DFT results

SOGGA11 gives Nb₆Mo₅Co (Immm) a cell volume per atom of 16.2 A^3/atom.